- Ca4AgCuN2 (calcium silver copper nitride) in Amm2: r²SCAN volume of the conventional unit cell 313.9 Å³, number of formula units Z 2
- La4Sr4Sb3As in Amm2: r²SCAN cell volume 816.2 Å³, number of formula units Z 2
- CaFe2O4-type strontium scandate: r²SCAN conventional cell volume (28 atoms) 348.9 Å³, volume per atom 12.46 Å³
- IrP2 in P21/c: r²SCAN unit cell volume (12 atoms) 183.4 Å³